Pt substituting for Ni at the NiSi0.5Ge0.5(10-1)/Si0.5Ge0.5(111) interface, impurity sheet density 1.88×10¹⁴ cm⁻² by HSE06 (remark: an idealized interface; the same calculation in r2SCAN failed its lab check) => electron barrier 0.44 eV, hole barrier 0.48 eV
Ru(0001) bonded to NaTaO3(120) by r2SCAN+rVV10 with HSE06 band edges => electron barrier 0.622 eV